Calculated properties

Task: estimate the r2SCAN meta-GGA result for NaZn2GaO4 [I-42m].
Answer: E_hull 34 meV atom⁻¹, crystal binding energy relative to isolated atoms 4.09 eV per atom and mass per unit volume 4.88 g cm⁻³

Q: What does r2SCAN meta-GGA give for Ca2AgGa6Sn [#115]?
A: The mean atoms-in-molecules (AIM) charge on Ca is 1.41 e, the mean atoms-in-molecules (AIM) charge on Ag is -0.49 e, the mean atoms-in-molecules (AIM) charge on Ga is -0.36 e and the mean atoms-in-molecules (AIM) charge on Sn is -0.15 e.

Task: estimate the r2SCAN+rVV10 result for Sr5SnSe6 [#12] (at 300 K).
Answer: κ_L along a in a single 100 nm grain 2.6 W/mK, b-axis lattice thermal conductivity of a single 100 nm grain 2.3 W/mK and lattice thermal conductivity along the c axis within a single 100 nm grain 2.6 W/mK

Q: What does SevenNet-l3i5 (machine-learned potential) give for GaSnBi2 [#225]?
A: The lowest Γ-point phonon frequency excluding acoustic modes (imaginary reported as negative) is 28.96 1/cm.

Task: estimate the r2SCAN+rVV10 result for C4H10Cl4O2W [#9].
Answer: mean atoms-in-molecules (AIM) charge on W 2.15 e, mean atoms-in-molecules (AIM) charge on H 0.08 e, mean atoms-in-molecules (AIM) charge on C 0.39 e, mean atoms-in-molecules (AIM) charge on O -1.12 e and mean atoms-in-molecules (AIM) charge on Cl -0.58 e

Task: estimate the r2SCAN, from the Fermi surface result for Sr7Au5 [#12].
Answer: average Drude plasma frequency 2.40 eV

When MnAlGe (Cu2Sb type, P4/nmm) is measured, the saturation moment per atom is 0.567 μB.
Q: What does HISS give for MnAlGe [#59] (spins up-up-down-down)?
A: The magnetic moment per atom is 0.00 μB/atom.

Q: What does r2SCAN meta-GGA give for CuIn3P2Te2 [P-4m2]?
A: The mass per unit volume is 5.39 g cm⁻³, the energy relative to competing phases is 12 meV atom⁻¹ and the crystal binding energy relative to isolated atoms is 3.16 eV per atom.

Q: What does r2SCAN meta-GGA give for Al2SnS4 [I4]?
A: The modulus of rigidity is 22 GPa and the elastic modulus (E) is 52 GPa.

Q: What does r2SCAN meta-GGA give for Li3VO4 [#31]?
A: The formation energy from the elements is -2.55 eV per atom.

Task: estimate the r2SCAN+rVV10 result for CdZn2Te3 [#9] (at 300 K).
Answer: κ_L along a in a single 100 nm grain 2.6 W/mK, b-axis lattice thermal conductivity of a single 100 nm grain 2.3 W/mK and lattice thermal conductivity along the c axis within a single 100 nm grain 2.6 W/mK

Q: What does r2SCAN+rVV10 give for cubic GaAs(100)/tetragonal Pb2ZrTiO6(110) [perovskite (100)]?
A: The ideal work of separation (W_sep) is 1.22 J/m^2, the shortest interatomic distance across the interface is 1.88 Å and the interfacial dipole energy is 1.07 eV.